First-principles data

PBEsol predicts that PbSn₃Si₂ in Imm2 has a Debye temperature (elastic) of 225.5 K.
r2SCAN shifted to the HSE06 gap gives BiLi₆CsO₆ in R-3m an optical absorption edge at 1 μm⁻¹ (direct transitions only) of 3.66 eV, a theoretical absorption onset relative to the band gap of 0.43 eV, an optical absorption edge at 10 μm⁻¹ (direct transitions only) of 4.15 eV, a direct absorption coefficient at 589 nm of 0.00 per μm and a limiting efficiency of a 0.5-micrometre-thick solar cell based on the direct absorption spectrum of 0.6 %.
r2SCAN+rVV10 gives the Si(110) (Fd-3m)/Cu₂GeSe₃(010) (Cc) interface a separation work of 2.16 J m⁻², a shortest nearest-neighbor distance across the interface of 2.24 Å and an interface dipole Δ of -0.0867 eV.
r2SCAN+rVV10 gives La₄GeBiTe₂ in P2/m a V_zz at the Ge nucleus of 1.12 ×10²¹ V/m², a η of the EFG at Ge of 0.33, a magnitude of the Ge quadrupole coupling constant of 5.33 MHz, a highest pure quadrupole resonance frequency of germanium of 0.880 MHz, a V_zz at the Bi nucleus of 5.06 ×10²¹ V/m² and a η of the EFG at Bi of 0.63.